DFT results

Ta3Re (Pm-3n) / DFT (r2SCAN) / calculated density: 17.56 g/cm³ / E_compound − E_competing phases: 77 meV atom⁻¹ / cohesion energy: 8.08 eV per atom / total density of states (TDOS) at EF: 0.75 per eV per atom
SiGeO4 with the LAU topology at 235 K and 3 bar / PBE-D3(BJ) / ΔE vs. quartz: 17.8 kJ/mol per T
Al3As2Sb (P3m1) / DFT (PBEsol) (remark: doubtful) / static k value: 12.4
YRh3B2 (P6/mmm) / DFT (r2SCAN) / bulk modulus: 225 GPa